DFT results

formula; space group; functional; result
RhO(OH); Pmn2₁; r²SCAN+D4; "unit cell volume 65.36 Å³; number of atoms in the cell 8"
PbZn₂CdSe₂Te₂; Cm; DFT (LDA); unit cell volume (16 atoms) 423.7 Å³